| compound | symmetry | case | functional | result |
|---|---|---|---|---|
| BaSnTe₂ | P2₁/c, no. 14 | - | r2SCAN+rVV10 | stiffness matrix element C46 -4.0 GPa |
| Ba8Au3In2 | Cmmm | - | r2SCAN meta-GGA | imaginary part of the dielectric constant due to interband transitions at 0.5 eV 48; imaginary part of the dielectric constant due to interband transitions at 0.75 eV 30; imaginary part of the dielectric constant due to interband transitions at 1 eV 21; imaginary part of the dielectric constant due to interband transitions at 1.25 eV 16; imaginary part of the dielectric constant due to interband transitions at 1.5 eV 11; imaginary part of the dielectric constant due to interband transitions at 2 eV 5.8 |
| AgCuP₂S₆ | C2/c, no. 15 | - | r2SCAN meta-GGA | V_zz(P) -3.45 ×10²¹ V/m²; η of the EFG at P 0.61 |
| Fe₂NbS₃ | P2₁/m, no. 11 | - | r2SCAN+rVV10 | resistivity–mean free path product along the worst axis 495 ×10⁻¹⁶ Ω m²; transport spin polarization -8 % |
| Sc3Ni3Ga | Cmcm | - | r2SCAN meta-GGA | shear modulus of elasticity 35 GPa; tensile modulus 96 GPa |
| bilayer with In2Se3-oct on top of PdS₂ | - | - | r2SCAN+rVV10 | binding energy E_b 14.2 meV/Å^2; interlayer spacing 3.24 Å; interfacial dipole shift 0.104 eV |
| 4H-carborundum | P6₃mc, no. 186 | strontium substitutional on silicon (Sr_Si), at (0, 0, 0), Wyckoff 2a | DD-RSH-CAM | 300 K emission peak width (FWHM) for capture of a CBM electron by the 0 charge state 0.41 eV |
| Tl2Sc2USe6 | C2/m | - | r2SCAN+rVV10 | electron effective mass m_e* at 3° from a 2.0 mₑ; electron effective mass along b 2.2 mₑ; electron effective mass along a direction 3° from the reciprocal axis c* 12 mₑ |
| La2Ir4GaSn3 | P-4m2 | - | r2SCAN meta-GGA | Ga 4s electron count per atom (filled states) 1.2; occupied Ga 4s band centre relative to E_F -6.61 eV; Ga 4p electron count per atom (filled states) 2.0; occupied Ga 4p band centre relative to E_F -3.30 eV; Sn 5s electron count per atom (filled states) 1.3; occupied Sn 5s band centre relative to E_F -8.16 eV |
| Mg7CdO8 | Cmmm | - | r2SCAN meta-GGA | mass density 4.330 g/cm³; mean nearest-neighbour distance 2.091 Å; lattice parameter a 6.057 Å; unit-cell parameter b 12.10 Å; lattice parameter c 4.297 Å; average distance from the Cd site to its 6 nearest neighbors 2.228 Å |
| CdPbGe₂P₄ | I4̄, no. 82 | - | HSEsol | calculated E_g 0.00 eV |
| Ba₆IrIn₂ | P2₁/c, no. 14 | - | r2SCAN meta-GGA | incompressibility 15 GPa |